Crystal & Space group & Theory & Result \\
\hline
tetragonal AlInSb$_2$ & I$\bar{4}$2d & HSE06+D3 & mean atomic volume 31 Å^3/atom \\
orthorhombic Zn$_3$Rb$_2$Se$_4$ & Ibam & r²SCAN+rVV10 & mean atomic volume 26 Å^3/atom \\
cubic AlCo$_2$Mo & Fm$\bar{3}$m & LDA (VWN) & N(E) within ~0.4 eV of E$_F$ 1.187 states/eV per atom; degree of spin polarisation around E$_F$ -14.52 %; largest local spin magnetic moment μ$_{spin}$ 0.840 μ_B \\
hexagonal AlGa$_2$Au$_2$ & P6$_3$/mmc & r²SCAN & aluminum 3p occupation number per atom 2.1; occupied Al 3p band center relative to the Fermi level -3.78 eV \\
tetragonal In$_5$PtPd$_4$ & P4/mmm & r²SCAN & bulk modulus B 139 GPa \\
MnFe3CoNi & Amm2 & PBEsol & magnetic moment 1.8 μB per atom \\
trigonal BeZnS$_2$ & P3m1 & HSE06 & calculated electronic band gap 4.2 eV \\
Zr3Mo4 & I4/mmm & r²SCAN & Im ε$_{inter}$ at ħω = 3 eV 20; Im ε$_{inter}$ at ħω = 5 eV 14 \\